Simulation summary

LaCdScO4 (Pnma) by an independent-particle absorption spectrum (r²SCAN, shifted to HSE06's gap) -> refractive index n at 589 nm (below the direct band gap) 2.13, calculated absorption onset offset E_onset − Eg 0.17 eV, birefringence at 589 nm 0.069, index of refraction at 589 nm 2.13
Mg3FeO4 (C2/m), gap: HSE06, wavelength: 589, thickness: 500 by r²SCAN+U with independent particles and HSE06's gap, at 589 nm -> refractive index n at 589 nm (below the direct band gap) 1.85, refractive-index anisotropy Δn at 589 nm (when below the direct energy gap) 0.017